DFT results

In2Ga2As3Sb (space group Amm2, orthorhombic) by PET-OMat-S+D3(BJ) (machine-learned potential) -> atomic volume 27 Å3/atom
MnPt2 (space group Cmcm, orthorhombic) by r2SCAN -> DOS at EF with SOC 0.61 per eV per atom, cohesive energy per atom with spin-orbit coupling (SOC) 5.05 eV per atom
ZrMo2O8 (space group C2/c), -2.25% uniaxial strain along [001], other dimensions held by PBEsol -> computed energy gap 3.0 eV
Sc2Ru (space group I4/mmm, tetragonal) by r2SCAN -> G 49.6 GPa, Young's modulus 125 GPa, negative ratio of transverse to axial strain 0.26, mass per unit volume 5.33 g/cc, bulk modulus 80.1 GPa, Ranganathan–Ostoja-Starzewski anisotropy index 1.1
BaGa2HfO6 (space group R-3, rhombohedral) by PBEsol -> lowest optical phonon frequency at Γ (imaginary shown as negative) 72.36 cm⁻¹, ⟨ε∞⟩ 3.627, orientationally averaged refractive index in the long-wavelength limit 1.905, ne − no -0.174
LaTaB4 (space group P6/mmm, hexagonal) by r2SCAN -> C11 502 GPa, C12 25.5 GPa, C13 98.3 GPa, C33 397 GPa, C44 201 GPa
cadmium hafnate (space group R-3, rhombohedral), start: HSE06 by G₀W₀@HSE06 (with r2SCAN's spin-orbit coupling added) -> spin-orbit-corrected minimum direct gap from HSE06-based G₀W₀ 5.54 eV, Eg^dir − Eg (HSE06+G0W0, with SOC) 0.16 eV
BaHg2F8 (space group I422, tetragonal) by r2SCAN -> electron DOS effective mass 37 m_0, 300 K effective density of conduction-band states NC 5.7e+21 cm⁻³, gap to the next-higher conduction band in the same spin channel 0.00 eV, density of states effective mass of holes 25 m_0, valence-band effective DOS at 300 K 3.1e+21 cm⁻³, ΔE to next VB (same spin) 0.00 eV
Cmcm Zr3AlN(001) on Fm-3m Cu(111) by r2SCAN+rVV10 -> work of separation 3.19 J/m2, shortest film–substrate distance 2.39 angstrom, Φ(film) − Φ(substrate) -0.995 eV
Gd3CuSiS7 (space group P63, hexagonal) by r2SCAN (remark: without LO-TO splitting) -> highest optical phonon frequency at Γ 558 cm⁻¹
CaLaAsS (space group R3m, rhombohedral) by HSE06 -> computed direct gap Eg^dir 1.63 eV, computed band gap in the presence of spin-orbit coupling 1.10 eV
La21Cr8C12Sb7 (space group Fm-3m, cubic) by r2SCAN -> spontaneous magnetization 0.014 T, spin polarization P at the Fermi energy 27 %